Calculated properties

Compound, Symmetry, Method, Result
VFr2Cl6, No. 139, r2SCAN+U+rVV10, nearest-neighbour V–Cl distance 2.32 Å; nearest-neighbour Fr–Cl distance 3.62 Å
BaCeInBr6, P-31c, r2SCAN+U, nearest-neighbour Ce–Br distance 2.93 Å; nearest-neighbour Ba–Br distance 3.23 Å; nearest-neighbour In–Br distance 3.33 Å
Ni5NbTi6, No. 65, DFT-r2SCAN, nearest-neighbour Ti–Ni distance 2.56 Å; nearest-neighbour Ti–Nb distance 2.66 Å
Zn2Au2Mg2Sr, No. 166, DFT-r2SCAN, nearest-neighbour Au–Zn distance 2.62 Å; nearest-neighbour Mg–Au distance 2.76 Å; nearest-neighbour Sr–Mg distance 3.41 Å
HfAgLiCl6, No. 163, DFT-r2SCAN, nearest-neighbour Hf–Cl distance 2.46 Å; nearest-neighbour Li–Cl distance 2.55 Å; nearest-neighbour Ag–Cl distance 2.76 Å
Nb3Sc11O24, No. 1, DFT-r2SCAN, nearest-neighbour Nb–O distance 1.93 Å; nearest-neighbour Sc–O distance 2.01 Å
Ti3VSb2P6O24, No. 146, r2SCAN+U, nearest-neighbour P–O distance 1.50 Å; nearest-neighbour Ti–O distance 1.92 Å; nearest-neighbour Sb–O distance 2.06 Å; nearest-neighbour V–O distance 2.14 Å
SnAu3Sr4, No. 25, DFT-r2SCAN, closest Au–Au contact distance 2.96 Å; nearest-neighbour Au–Sn distance 3.02 Å; nearest-neighbour Sr–Au distance 3.28 Å; nearest-neighbour Sr–Sn distance 3.33 Å
HgC10N2H8Br2, Cmmm, r2SCAN+rVV10, nearest-neighbour H–C distance 1.08 Å; nearest-neighbour N–C distance 1.34 Å; closest C–C contact distance 1.38 Å; nearest-neighbour N–Hg distance 2.28 Å; nearest-neighbour Hg–Br distance 2.89 Å
Na2CuSnBr6, R3, r2SCAN+rVV10, nearest-neighbour Cu–Br distance 2.59 Å; nearest-neighbour Sn–Br distance 2.80 Å; nearest-neighbour Na–Br distance 2.90 Å
Bi2GaIn8, No. 12, DFT-r2SCAN, nearest-neighbour In–Ga distance 2.80 Å; closest In–In contact distance 3.03 Å; nearest-neighbour In–Bi distance 3.18 Å
In3La5S, No. 2, DFT-r2SCAN, nearest-neighbour La–S distance 2.92 Å; closest In–In contact distance 3.17 Å; closest La–La contact distance 3.22 Å
K3Na4Si3BF22, No. 44, DFT-r2SCAN, nearest-neighbour B–F distance 1.40 Å; nearest-neighbour Si–F distance 1.66 Å; nearest-neighbour Na–F distance 2.21 Å; nearest-neighbour K–F distance 2.74 Å
AgCuMnCl6, C2/c, r2SCAN+U, nearest-neighbour Cu–Cl distance 2.29 Å; nearest-neighbour Mn–Cl distance 2.33 Å; nearest-neighbour Ag–Cl distance 2.58 Å
FeWSi, No. 216, DFT-r2SCAN, nearest-neighbour Fe–Si distance 2.39 Å; nearest-neighbour W–Fe distance 2.39 Å
Y3AlO, Pm-3m, DFT-r2SCAN, nearest-neighbour Y–O distance 2.36 Å; nearest-neighbour Y–Al distance 3.34 Å
GaTiZr, No. 194, DFT-r2SCAN, nearest-neighbour Ti–Ga distance 2.67 Å; closest Zr–Zr contact distance 2.90 Å
MnCoSe4, No. 10, r2SCAN+rVV10, nearest-neighbour Co–Se distance 2.37 Å; nearest-neighbour Mn–Se distance 2.46 Å
In2Ni9Ta, No. 123, DFT-r2SCAN, closest Ni–Ni contact distance 2.54 Å; nearest-neighbour Ta–Ni distance 2.54 Å; nearest-neighbour Ni–In distance 2.60 Å
Rh2Y6Te3S, No. 12, r2SCAN+rVV10, nearest-neighbour Y–Rh distance 2.76 Å; nearest-neighbour Y–S distance 2.86 Å; nearest-neighbour Y–Te distance 3.10 Å
SnHoCsCl6, No. 149, r2SCAN+rVV10, nearest-neighbour Ho–Cl distance 2.63 Å; nearest-neighbour Sn–Cl distance 2.83 Å; nearest-neighbour Cs–Cl distance 3.43 Å
Ca3La3Ni4, Amm2, DFT-r2SCAN, closest Ni–Ni contact distance 2.45 Å; nearest-neighbour La–Ni distance 2.92 Å; nearest-neighbour Ca–Ni distance 3.09 Å
(NH4)2NbOF5, C2/c, r2SCAN+rVV10, nearest-neighbour N–H distance 1.02 Å; nearest-neighbour H–F distance 1.73 Å; nearest-neighbour Nb–O distance 1.75 Å; nearest-neighbour Nb–F distance 1.93 Å
Sr4AsNTe, No. 63, r2SCAN+rVV10, nearest-neighbour Sr–N distance 2.51 Å; nearest-neighbour Sr–As distance 3.19 Å; nearest-neighbour Sr–Te distance 3.30 Å
In7Zr3, No. 12, DFT-r2SCAN, closest In–In contact distance 3.01 Å; nearest-neighbour Zr–In distance 3.05 Å
nickel diselenide (NiSe2), No. 164, r2SCAN+rVV10, nearest-neighbour Ni–Se distance 2.38 Å
Zn2Au2ZrSc, No. 164, DFT-r2SCAN, nearest-neighbour Au–Zn distance 2.60 Å; nearest-neighbour Zr–Au distance 3.00 Å; nearest-neighbour Sc–Zn distance 3.01 Å
Zn2CaTeO6, No. 146, DFT-r2SCAN, nearest-neighbour Te–O distance 1.93 Å; nearest-neighbour Zn–O distance 1.96 Å; nearest-neighbour Ca–O distance 2.26 Å
Al3Au4Zr2, No. 64, DFT-r2SCAN, nearest-neighbour Au–Al distance 2.53 Å; nearest-neighbour Zr–Au distance 3.01 Å
FrIF4, No. 140, DFT-r2SCAN, nearest-neighbour I–F distance 2.04 Å; nearest-neighbour Fr–F distance 3.15 Å
InTi3, No. 139, DFT-r2SCAN, nearest-neighbour Ti–In distance 2.88 Å; closest Ti–Ti contact distance 2.88 Å
C16H16CaO5S, Cmc21, r2SCAN+rVV10, nearest-neighbour H–C distance 1.08 Å; nearest-neighbour C–O distance 1.26 Å; closest C–C contact distance 1.39 Å; nearest-neighbour O–S distance 1.52 Å; nearest-neighbour Ca–O distance 2.33 Å